crystal; symmetry; method; band gap calculated with HISS [eV]; computed difference between the lowest direct and fundamental band gaps (E_dir − Eg) in HISS [eV]; observed
zinc germanium dinitride (ZnGeN2); Pmc21, orthorhombic; HISS; 3.59; 0.00; ZnGeN2 (Pna21): band gap = 3.2 eV
Cu2ZnTiS4; I-4, tetragonal; HISS; 2.23; 0.43; -